Compound  Symmetry  Theory  Result
Ni4Ca3Si2  C2/m  r2SCAN meta-GGA  unit cell volume (18 atoms) 318.2 Å³
IrScSb  F-43m  r2SCAN meta-GGA  unit cell volume (12 atoms) 251.2 Å³
Cd2BeMg2Te5  R3m  PET-OMat-S (machine-learned potential)  unit cell volume (hexagonal axes) 984.9 Å³; number of formula units Z 3
AgNH3I  P2_1/m  r2SCAN+rVV10  unit cell volume 184.8 Å³; number of formula units Z 2